crystal	space group	case	method	result
Cr1 Li4 Nb1 O12 W2	P1, no. 1	-	r2SCAN+U shifted to the HSE06 gap	refractive index n for 589 nm light polarised at 47° to the c axis 2.29; index of refraction at 589 nm along a principal axis tilted 26° from a 2.31; refractive index n for 589 nm light polarised at 44° to the c axis 2.33
Cd1 Cu2 Ge1 S1 Te3	Cm, no. 8	V_{Cd}	DD-RSH-CAM	trap level Et − Ev (0/−1) 0.03 eV; trap depth Ec − Et (0/−1) 0.87 eV; trap level Et − Ev (−1/−2) 0.11 eV; trap depth Ec − Et (−1/−2) 0.79 eV
Ag2 Hg1 Se4 Si1	Pmn2₁, no. 31	-	r2SCAN meta-GGA	Γ-point frequency of the computational cell's topmost phonon branch 417.1 cm^-1
Hf1 Mo1 S6 Zr1	P3̄1m, no. 162	-	r2SCAN+D3(BJ)	atomic volume 20.7 Å3/atom